DFT results

Formula, Symmetry, Theory, Result
tetragonal SrAg2F11, No. 140, DFT (r2SCAN), "electron density-of-states effective mass 2.8 m0; effective density of states in the conduction band at 300 K 1.2e+20 per cm³; energy distance to the next-lowest conduction band with the same spin orientation 0.00 eV; effective mass (holes) 1.7 m0; m*_DOS,h 11 m0; NV (300 K) 8.8e+20 per cm³"
LiAgPuBr6, P-31c, r2SCAN+rVV10, "electron density-of-states effective mass 6.3 m0; effective density of states in the conduction band at 300 K 4e+20 per cm³; energy distance to the next-lowest conduction band with the same spin orientation 0.00 eV; energy separation to the opposite-spin conduction band minimum 1.30 eV; effective mass (holes) 3.5 m0; m*_DOS,h 4.1 m0"
triclinic Ba2(C3O3N3)(OCN), No. 2, DFT (r2SCAN), "electron density-of-states effective mass 2.9 m0; effective density of states in the conduction band at 300 K 1.2e+20 per cm³; energy offset of the second conduction band from the first 0.25 eV; effective mass (holes) 19 m0; m*_DOS,h 15 m0; NV (300 K) 1.5e+21 per cm³"
rhombohedral Ba3SrZn2W2O12, No. 160, DFT (r2SCAN), "electron density-of-states effective mass 3.8 m0; effective density of states in the conduction band at 300 K 1.9e+20 per cm³; energy offset of the second conduction band from the first 0.21 eV; effective mass (holes) 0.93 m0; m*_DOS,h 9.6 m0; NV (300 K) 7.5e+20 per cm³"
triclinic C16H19NO3, No. 2, r2SCAN+rVV10, "electron density-of-states effective mass 5.1 m0; effective density of states in the conduction band at 300 K 2.9e+20 per cm³; energy offset of the second conduction band from the first 0.09 eV; effective mass (holes) 22 m0; m*_DOS,h 11 m0; NV (300 K) 9.6e+20 per cm³"
monoclinic Cs4SBrF, No. 11, r2SCAN+rVV10, "electron density-of-states effective mass 0.47 m0; effective density of states in the conduction band at 300 K 8e+18 per cm³; energy offset of the second conduction band from the first 0.95 eV; effective mass (holes) 24 m0; m*_DOS,h 17 m0; NV (300 K) 1.7e+21 per cm³"
trigonal KTlCaCl6, No. 163, r2SCAN+rVV10, "electron density-of-states effective mass 1.7 m0; effective density of states in the conduction band at 300 K 5.3e+19 per cm³; energy offset of the second conduction band from the first 0.00 eV; effective mass (holes) 14 m0; m*_DOS,h 21 m0; NV (300 K) 2.4e+21 per cm³"
tetragonal HfZr2Au4Sn4, No. 121, DFT (r2SCAN), "electron density-of-states effective mass 1.3 m0; effective density of states in the conduction band at 300 K 3.9e+19 per cm³; energy offset of the second conduction band from the first 0.00 eV; effective mass (holes) 0.53 m0; m*_DOS,h 1.5 m0; NV (300 K) 4.8e+19 per cm³"
Rb3Sm3ZrSe8, R-3m, r2SCAN+rVV10, "electron density-of-states effective mass 0.72 m0; effective density of states in the conduction band at 300 K 1.5e+19 per cm³; energy offset of the second conduction band from the first 0.18 eV; effective mass (holes) 0.71 m0; m*_DOS,h 1.6 m0; NV (300 K) 5.3e+19 per cm³"
monoclinic Zn3SeS2, No. 9, DFT (r2SCAN), "electron density-of-states effective mass 0.17 m0; effective density of states in the conduction band at 300 K 1.8e+18 per cm³; energy offset of the second conduction band from the first 1.05 eV; effective mass (holes) 0.76 m0; m*_DOS,h 1.4 m0; NV (300 K) 4.2e+19 per cm³"
cubic KNaTlSb, No. 216, r2SCAN+rVV10, "electron density-of-states effective mass 1.4 m0; effective density of states in the conduction band at 300 K 4.3e+19 per cm³; energy offset of the second conduction band from the first 0.87 eV; effective mass (holes) 0.32 m0; m*_DOS,h 1.1 m0; NV (300 K) 3.1e+19 per cm³"
rhombohedral Li3Tl(NO3)4, No. 155, DFT (r2SCAN), "electron density-of-states effective mass 18 m0; effective density of states in the conduction band at 300 K 2e+21 per cm³; energy offset of the second conduction band from the first 0.00 eV; effective mass (holes) 7.4 m0; m*_DOS,h 12 m0; NV (300 K) 1.1e+21 per cm³"
monoclinic Rb2Nd(NO3)5·4H2O, No. 9, DFT (r2SCAN), "electron density-of-states effective mass 19 m0; effective density of states in the conduction band at 300 K 2.1e+21 per cm³; energy offset of the second conduction band from the first 0.00 eV; effective mass (holes) 47 m0; m*_DOS,h 15 m0; NV (300 K) 1.4e+21 per cm³"
monoclinic TlAgFeCl5, No. 15, r2SCAN+U+rVV10, "electron density-of-states effective mass 17 m0; effective density of states in the conduction band at 300 K 1.8e+21 per cm³; energy distance to the next-lowest conduction band with the same spin orientation 0.00 eV; effective mass (holes) 3.0 m0; m*_DOS,h 5.2 m0; NV (300 K) 3e+20 per cm³"
monoclinic NaFeN, No. 14, DFT (r2SCAN), "electron density-of-states effective mass 1.5 m0; effective density of states in the conduction band at 300 K 4.8e+19 per cm³; energy distance to the next-lowest conduction band with the same spin orientation 0.49 eV; effective mass (holes) 2.0 m0; m*_DOS,h 3.5 m0; NV (300 K) 1.7e+20 per cm³"
monoclinic Li3RuO4, No. 13, DFT (r2SCAN), "electron density-of-states effective mass 16 m0; effective density of states in the conduction band at 300 K 1.6e+21 per cm³; energy distance to the next-lowest conduction band with the same spin orientation 0.00 eV; effective mass (holes) 8.9 m0; m*_DOS,h 16 m0; NV (300 K) 1.6e+21 per cm³"